DFT results

formula; symmetry; theory; result
monoclinic CuZnSe₂; Cm; r²SCAN; "volume of the conventional unit cell 342.6 Å³; number of formula units Z 4; volume per atom 21.41 Å³"
tetragonal Ir₂AuZn₃; P4/mmm; LDA; "conventional cell volume 82.24 Å³; number of formula units Z 1; volume per atom 13.71 Å³"
orthorhombic MoIrSi; Imma; HSE06; "unit cell volume 167.0 Å³; number of atoms in the cell 12; volume per atom 13.92 Å³"
cubic Sc₂CdS₄; Fd3̄m; r²SCAN; "unit cell volume (Z = 8) 1256 Å³; volume per atom 22.42 Å³"
rhombohedral Mg₄Pd₃Au; R3̄m; r²SCAN; "volume of the unit cell (hexagonal axes) 387.4 Å³; number of atoms in the cell 24"
rhombohedral Sr₂PdCu; R3m; r2SCAN+rVV10; "unit-cell volume (hexagonal axes) 379.4 Å³; number of atoms in the cell 12; volume per atom 31.62 Å³"
monoclinic Sr₃MgC₈; Cm; HSE06; "volume of the conventional unit cell 425.1 Å³; number of formula units Z 2"
orthorhombic Tl₂PbCdTe₄; I222; r2SCAN+rVV10; "cell volume V 498.1 Å³; number of formula units Z 2"
Si2H6Te; P-1; r2SCAN+rVV10; "unit cell volume 276.7 Å³; number of formula units Z 2; volume per atom 15.37 Å³"
Li3Sn4; Im-3m; r²SCAN; "unit-cell volume 300.0 Å³; number of atoms in the cell 14"
monoclinic Si₈C₅Ge₃; Cm; r²SCAN; unit cell volume (32 atoms) 438.7 Å³
tetragonal RhHgPb₄; I422; SevenNet-0 (machine-learned potential); volume of the conventional unit cell (12 atoms) 313.5 Å³